Calculated properties

Formula  Symmetry  Method  Remark  Result
Cu₃HoPb₂Sr₂O₈  P4/mmm, tetragonal  HSE06  4f moments left out  magnitude of the largest Cu magnetic moment within atomic spheres 0.67 Bohr magnetons
Co₄Sr₃RaO₁₂  P1, triclinic  HSE06  -  magnitude of the largest Co magnetic moment within atomic spheres 0.96 Bohr magnetons
Ir₃AgO₉  P2₁/m, monoclinic  HSE06  -  magnitude of the largest Ir magnetic moment within atomic spheres 0.81 Bohr magnetons; magnitude of the largest O magnetic moment within atomic spheres 0.45 Bohr magnetons; magnitude of the largest Ag magnetic moment within atomic spheres 0.24 Bohr magnetons
NiPbCs₂Br₆  Fm3̄m, cubic  HSE06  -  magnitude of the largest Ni magnetic moment within atomic spheres 1.63 Bohr magnetons
Ag2CuMnO4  P2/m  HSE06  -  magnitude of the largest Mn magnetic moment within atomic spheres 2.69 Bohr magnetons; magnitude of the largest Cu magnetic moment within atomic spheres 0.74 Bohr magnetons; magnitude of the largest O magnetic moment within atomic spheres 0.15 Bohr magnetons
PdMn₂CsBr₈  P1̄, triclinic  HSE06  -  magnitude of the largest Mn magnetic moment within atomic spheres 4.36 Bohr magnetons; magnitude of the largest Pd magnetic moment within atomic spheres 0.50 Bohr magnetons; magnitude of the largest Br magnetic moment within atomic spheres 0.11 Bohr magnetons
MoTl₃F₇  Cm, monoclinic  HSE06  -  magnitude of the largest Mo magnetic moment within atomic spheres 1.16 Bohr magnetons
Ga4VO8  C2/m  HSE06  -  magnitude of the largest V magnetic moment within atomic spheres 0.81 Bohr magnetons